When Lu4SnC2Bi in P-6m2, #187 is calculated with GGA-PBEsol, the cell volume V (Z = 1) is 161.1 Å³ and the volume per atom is 20.13 Å³.
We ran r²SCAN on CdZn5S6 in P3m1, #156 and found that its cell volume V (Z = 1) is 245.7 Å³.
When thallium monochloride in Fm-3m, #225 is calculated with r²SCAN+rVV10, the cell volume V (Z = 4) is 257.8 Å³.
When Cd4SSeTe2 in P-4m2, #115 is calculated with Stillinger-Weber (force field), the cell volume V is 239.5 Å³, the number of formula units Z is 1 and the volume per atom is 29.93 Å³.
When Hf4CN3 in Cmmm, #65 is calculated with r²SCAN, the cell volume V is 187.6 Å³, the number of atoms in the cell is 16 and the volume per atom is 11.72 Å³.
When Li2PbGeS4 in I-42m, #121 is calculated with RPBE, the cell volume V (Z = 2) is 358.2 Å³.
When Ca2Pd6BSb in R-3m, #166 is calculated with r²SCAN, the cell volume V (hexagonal axes, Z = 3) is 561.3 Å³.
When TiCO3 in P1 is calculated with r²SCAN+U+rVV10, the cell volume V (Z = 16) is 892.0 Å³.